| Compound | Symmetry | Functional | Field gradient Vzz (V) [×10²¹ V/m²] | Field gradient's asymmetry (V) | Quadrupole coupling size (V) [MHz] | Highest NQR line (V) [MHz] |
|---|---|---|---|---|---|---|
| α-sodium vanadium trioxide | C2/c, No. 15 | r²SCAN | -3.49 | 0.58 | 4.39 | 0.907 |